First-principles data

According to r2SCAN+rVV10 shifted to the HSE06 gap, C₇H₅O₂I (space group P2₁, #4) has a direct-transition absorption onset at α = 1 × 10⁴ cm⁻¹ of 3.05 eV, a theoretical absorption edge offset above E_g of 0.05 eV, a direct-transition absorption onset at α = 10 × 10⁴ cm⁻¹ of 3.06 eV, an α_dir(589 nm) of 0.00 per μm and an ideal solar cell efficiency η (thickness L = 0.5 μm, direct absorption) of 4.0 %.